[the study of a defect (r2SCAN+rVV10, against HSE06's band edges)] rhombohedral BiAs3O6 (R-3m, no. 166), Ge_As: dopant defect formation energy with E_F at the centre of the gap = 1.93 eV